Calculated properties

Formula  Symmetry  Case  Functional  Remark  Result
IrTaLa  P4/nmm, #129  -  DFT-r2SCAN  -  mean Bader charge (La) 1.25 e; mean Bader charge (Ta) 1.21 e; mean Bader charge (Ir) -2.46 e
Tl3Pb4  I4/mmm  -  DFT-r2SCAN  -  reflectance (450 nm) 72 %; reflectance (550 nm) 72 %; reflectance (633 nm) 70 %; reflectance (650 nm) 70 %
Ir2La3B2N3  I4/mmm, #139  -  PBEsol + spin-orbit coupling  -  superconducting gap 0.028 meV; London penetration depth 83 nm; coherence length 2400 nm; Sommerfeld coefficient with phonon enhancement 7.7 mJ/(K² mol of formula units); states of both spins at Fermi level 0.24 per eV per atom; plasma energy 2.8 eV
NbHfCo4Si4  Cmmm, #65  uniaxial [100] strain of +0.8%  DFT-PBEsol  -  density of states within about 0.2 eV of the Fermi level 0.486 states/eV per atom; energy relative to the unstrained cell 0.878 meV/atom; uniaxial stress, positive in tension 2.620 GPa
Cu2Sr  P6/mmm, #191  -  DFT-r2SCAN  -  absorption of a small sphere in water (400 to 700 nm) 25 μm²/μm³; absorption of a small sphere in water (700 to 1350 nm) 9.3 μm²/μm³
Sn2Na2O5  C2/m, #12  -  DFT-PBEsol  -  elastic Debye temperature 287.3 K
PtW3Ta4  Pmmm, #47  -  DFT-r2SCAN  -  unscreened plasma energy of free electrons 4.56 eV; least unscreened plasma energy over polarisations 4.33 eV; lowest plasmon 23.63 eV; plasmonic quality −ε1/ε2 at 633 nm 0.23; sunlight absorbed by an opaque piece 36 %; daylight through a 10 nm film 16 %
D022 VPd3  I4/mmm  -  DFT-r2SCAN  -  net magnetic moment 0.3 μB/atom
Hf2Pb4Sb2O13  Imm2, #44  -  DFT-r2SCAN  -  field gradient Vzz (Hf) -12.3 ×10²¹ V/m²; field gradient's asymmetry (Hf) 0.73; quadrupole coupling size (Hf) 999 MHz; highest NQR line (Hf) 202 MHz; field gradient Vzz (Sb) 7.84 ×10²¹ V/m²; field gradient's asymmetry (Sb) 0.12
SrRhP2O8  C2/m, #12  -  DFT-r2SCAN  -  net magnetic moment 0.0 μB/atom
Sc8CAs3Te4  R-3m  -  DFT-r2SCAN  -  nearest neighbours (Sc–C) 2.43 Å; nearest neighbours (Sc–As) 2.66 Å; nearest neighbours (Sc–Te) 2.93 Å
amorphous Co45Fe29B26  -  -  DFT-r2SCAN  a learned potential made the glass; this method failed its lab check  vibrational thermal conductivity at 300 K 0.91 W/(m K)
Pm-3m LaSn3(110) on C2/m Nb2Se(001)  -  -  r²SCAN+rVV10  -  work of separation 1.13 J/m²; shortest distance across 3.00 Å; contact potential -0.310 eV
Bi3SbTe6  R-3m, #166  -  r²SCAN+rVV10  -  energy above hull 0.0 meV/atom; cohesive energy 2.78 eV/atom; density 7.29 g/cm³; formation energy with spin-orbit coupling -0.176 eV/atom
MoAg2Cl6  P-1, #2  -  r²SCAN+U+rVV10  -  calculated least direct gap 0.70 eV
Rb3SF  Pm-3m  -  evGW@r²SCAN  -  calculated band gap 4.8 eV